At the r2SCAN level, Ca2HfO4 [Pbam] shows a slope of Eg(T) at room temperature of -0.76 meV/K, a zero-point renormalization of the band gap of -520 meV, a total bandgap shift (zero-point + thermal) at room temperature of -636 meV, a change in band gap from 0 to 300 K of -116 meV and an average high-frequency dielectric constant ε∞ of 3.70.